DFT results

- C₃₂H₂₆CoF₆N₂O₆ [P-1, triclinic]: r2SCAN+rVV10 energy of formation -0.4 eV per atom
- NbS₂Br₂ [P-1, triclinic]: HSE06 computed band gap 2.4 eV